Computed values

FeTiAsSe2 (P63/mmc) | r2SCAN+rVV10 | net magnetic moment: 0.38 μB per atom